{"formula": "gallium arsenide", "case": "Cd_Ga", "xc": "a hydrogen-like model (on r2SCAN's band mass)", "remark": "a hydrogen-like estimate", "depth ΔE of the deepest defect level from the closer of Ec and Ev [eV]": 0.03, "Cd acceptor level above the valence band maximum [eV]": 0.03}
{"formula": "orthorhombic bismuth metasilicate", "sg": "Cmc21", "case": "Mg_Si", "xc": "r2SCAN, against HSE06's band edges", "depth ΔE of the deepest defect level from the closer of Ec and Ev [eV]": 0.90}
{"formula": "NdTm3S6", "sg": "P21/m", "case": "Ag_i", "xc": "r2SCAN, against HSE06's band edges", "remark": "4f levels left out", "depth ΔE of the deepest defect level from the closer of Ec and Ev [eV]": 0.14}